DFT results

isotropic Eliashberg theory in r2SCAN gives Pa5Hf [C2/m] a superconducting temperature by isotropic Eliashberg theory in r2SCAN of 1.3 K.

isotropic Eliashberg theory in r2SCAN gives ErNiSn [Pnma] a superconducting temperature by isotropic Eliashberg theory in r2SCAN of 0.2 K.